We ran r²SCAN on Sc2Pd2Ga intermetallic in C2/c and found that its imaginary dielectric function ε_2 (interband only) at 3 eV is 11 and its imaginary dielectric function ε_2 (interband only) at 5 eV is 8.9.

We ran r²SCAN on Rh4Al intermetallic in I4/m and found that its imaginary dielectric function ε_2 (interband only) at 3 eV is 16 and its imaginary dielectric function ε_2 (interband only) at 5 eV is 5.8.

We ran r2SCAN+rVV10 on BaSrNiGa intermetallic in R3m and found that its imaginary dielectric function ε_2 (interband only) at 3 eV is 4.8 and its imaginary dielectric function ε_2 (interband only) at 5 eV is 2.4.

We ran r²SCAN on the lanthanum ruthenium silicide La3Ru2Si4 in C2/m and found that its imaginary dielectric function ε_2 (interband only) at 0.5 eV is 55, its imaginary dielectric function ε_2 (interband only) at 0.75 eV is 38, its imaginary dielectric function ε_2 (interband only) at 1 eV is 29, its imaginary dielectric function ε_2 (interband only) at 1.25 eV is 21, its imaginary dielectric function ε_2 (interband only) at 1.5 eV is 20 and its imaginary dielectric function ε_2 (interband only) at 2 eV is 15.

We ran r²SCAN on Sr3Pt2Sn4 in C2/m and found that its imaginary dielectric function ε_2 (interband only) at 0.5 eV is 21, its imaginary dielectric function ε_2 (interband only) at 0.75 eV is 21, its imaginary dielectric function ε_2 (interband only) at 1 eV is 19, its imaginary dielectric function ε_2 (interband only) at 1.25 eV is 16, its imaginary dielectric function ε_2 (interband only) at 1.5 eV is 23 and its imaginary dielectric function ε_2 (interband only) at 2 eV is 25.

We ran r²SCAN on Ag5Zn6 intermetallic in Immm and found that its imaginary dielectric function ε_2 (interband only) at 0.5 eV is 114, its imaginary dielectric function ε_2 (interband only) at 0.75 eV is 50, its imaginary dielectric function ε_2 (interband only) at 1 eV is 34, its imaginary dielectric function ε_2 (interband only) at 1.25 eV is 27, its imaginary dielectric function ε_2 (interband only) at 1.5 eV is 17 and its imaginary dielectric function ε_2 (interband only) at 2 eV is 10.

We ran r²SCAN on the rhodium zinc indium boride Rh5Zn2InB2 in P4/mbm and found that its imaginary dielectric function ε_2 (interband only) at 3 eV is 12 and its imaginary dielectric function ε_2 (interband only) at 5 eV is 7.7.

When CaIn2Sb2 in P63/mmc is calculated with r2SCAN+rVV10, the imaginary dielectric function ε_2 (interband only) at 3 eV is 25 and the imaginary dielectric function ε_2 (interband only) at 5 eV is 7.8.

We ran r²SCAN on Hf2Pd9Ag intermetallic in P4/mmm and found that its imaginary dielectric function ε_2 (interband only) at 0.5 eV is 39, its imaginary dielectric function ε_2 (interband only) at 0.75 eV is 37, its imaginary dielectric function ε_2 (interband only) at 1 eV is 18, its imaginary dielectric function ε_2 (interband only) at 1.25 eV is 13, its imaginary dielectric function ε_2 (interband only) at 1.5 eV is 14 and its imaginary dielectric function ε_2 (interband only) at 2 eV is 29.

When Ag8Sn3 in C2/m is calculated with r²SCAN, the imaginary dielectric function ε_2 (interband only) at 0.5 eV is 119, the imaginary dielectric function ε_2 (interband only) at 0.75 eV is 64, the imaginary dielectric function ε_2 (interband only) at 1 eV is 41, the imaginary dielectric function ε_2 (interband only) at 1.25 eV is 27, the imaginary dielectric function ε_2 (interband only) at 1.5 eV is 22 and the imaginary dielectric function ε_2 (interband only) at 2 eV is 16.

We ran r²SCAN on Ti2AuZn intermetallic in Pmmm and found that its imaginary dielectric function ε_2 (interband only) at 3 eV is 12 and its imaginary dielectric function ε_2 (interband only) at 5 eV is 7.3.

When W2MoTe4S2 in P3m1 is calculated with r2SCAN+rVV10, the imaginary dielectric function ε_2 (interband only) at 0.5 eV is 0.03, the imaginary dielectric function ε_2 (interband only) at 0.75 eV is 0.02, the imaginary dielectric function ε_2 (interband only) at 1 eV is 0.04, the imaginary dielectric function ε_2 (interband only) at 1.25 eV is 0.59, the imaginary dielectric function ε_2 (interband only) at 1.5 eV is 6.1 and the imaginary dielectric function ε_2 (interband only) at 2 eV is 11.

We ran r²SCAN on the yttrium vanadium ruthenium silicide Y2VRu5Si2 in P4/mbm and found that its imaginary dielectric function ε_2 (interband only) at 3 eV is 21 and its imaginary dielectric function ε_2 (interband only) at 5 eV is 10.

When YSc2In intermetallic in I-4m2 is calculated with r²SCAN, the imaginary dielectric function ε_2 (interband only) at 3 eV is 9.7 and the imaginary dielectric function ε_2 (interband only) at 5 eV is 8.0.

When FeRh6Ir in Fm-3m is calculated with r²SCAN, the imaginary dielectric function ε_2 (interband only) at 0.5 eV is 169, the imaginary dielectric function ε_2 (interband only) at 0.75 eV is 94, the imaginary dielectric function ε_2 (interband only) at 1 eV is 81, the imaginary dielectric function ε_2 (interband only) at 1.25 eV is 66, the imaginary dielectric function ε_2 (interband only) at 1.5 eV is 50 and the imaginary dielectric function ε_2 (interband only) at 2 eV is 33.

When the calcium platinum germanide CaPt4Ge12 in Im-3 is calculated with r²SCAN, the imaginary dielectric function ε_2 (interband only) at 3 eV is 19 and the imaginary dielectric function ε_2 (interband only) at 5 eV is 7.8.

We ran r²SCAN on BaRhPdAs2 in I-4m2 and found that its imaginary dielectric function ε_2 (interband only) at 0.5 eV is 36, its imaginary dielectric function ε_2 (interband only) at 0.75 eV is 30, its imaginary dielectric function ε_2 (interband only) at 1 eV is 17, its imaginary dielectric function ε_2 (interband only) at 1.25 eV is 9.8, its imaginary dielectric function ε_2 (interband only) at 1.5 eV is 6.5 and its imaginary dielectric function ε_2 (interband only) at 2 eV is 6.4.

When Ba2SbO4 in I4/mmm is calculated with r²SCAN, the imaginary dielectric function ε_2 (interband only) at 0.5 eV is 0.00, the imaginary dielectric function ε_2 (interband only) at 0.75 eV is 0.00, the imaginary dielectric function ε_2 (interband only) at 1 eV is 0.00, the imaginary dielectric function ε_2 (interband only) at 1.25 eV is 0.00, the imaginary dielectric function ε_2 (interband only) at 1.5 eV is 0.00 and the imaginary dielectric function ε_2 (interband only) at 2 eV is 0.00.

We ran r2SCAN+rVV10 on Bi3Te2Se in P-3m1 and found that its imaginary dielectric function ε_2 (interband only) at 0.5 eV is 20, its imaginary dielectric function ε_2 (interband only) at 0.75 eV is 24, its imaginary dielectric function ε_2 (interband only) at 1 eV is 20, its imaginary dielectric function ε_2 (interband only) at 1.25 eV is 20, its imaginary dielectric function ε_2 (interband only) at 1.5 eV is 25 and its imaginary dielectric function ε_2 (interband only) at 2 eV is 40.

We ran r²SCAN on La2Pd4Zn5 intermetallic in Fmmm and found that its imaginary dielectric function ε_2 (interband only) at 0.5 eV is 99, its imaginary dielectric function ε_2 (interband only) at 0.75 eV is 48, its imaginary dielectric function ε_2 (interband only) at 1 eV is 36, its imaginary dielectric function ε_2 (interband only) at 1.25 eV is 29, its imaginary dielectric function ε_2 (interband only) at 1.5 eV is 23 and its imaginary dielectric function ε_2 (interband only) at 2 eV is 13.

When ScIrB4 in Pbam is calculated with r²SCAN, the imaginary dielectric function ε_2 (interband only) at 0.5 eV is 31, the imaginary dielectric function ε_2 (interband only) at 0.75 eV is 23, the imaginary dielectric function ε_2 (interband only) at 1 eV is 26, the imaginary dielectric function ε_2 (interband only) at 1.25 eV is 23, the imaginary dielectric function ε_2 (interband only) at 1.5 eV is 12 and the imaginary dielectric function ε_2 (interband only) at 2 eV is 12.

When Sr2MgPt3Sb4 in P-4m2 is calculated with r²SCAN, the imaginary dielectric function ε_2 (interband only) at 0.5 eV is 56, the imaginary dielectric function ε_2 (interband only) at 0.75 eV is 34, the imaginary dielectric function ε_2 (interband only) at 1 eV is 23, the imaginary dielectric function ε_2 (interband only) at 1.25 eV is 17, the imaginary dielectric function ε_2 (interband only) at 1.5 eV is 12 and the imaginary dielectric function ε_2 (interband only) at 2 eV is 7.9.

When Mg5AuGa4 intermetallic in P4/mmm is calculated with r²SCAN, the imaginary dielectric function ε_2 (interband only) at 3 eV is 11 and the imaginary dielectric function ε_2 (interband only) at 5 eV is 1.6.

When Ag2Au5Al2 in C2/m is calculated with r²SCAN, the imaginary dielectric function ε_2 (interband only) at 0.5 eV is 74, the imaginary dielectric function ε_2 (interband only) at 0.75 eV is 69, the imaginary dielectric function ε_2 (interband only) at 1 eV is 48, the imaginary dielectric function ε_2 (interband only) at 1.25 eV is 30, the imaginary dielectric function ε_2 (interband only) at 1.5 eV is 21 and the imaginary dielectric function ε_2 (interband only) at 2 eV is 14.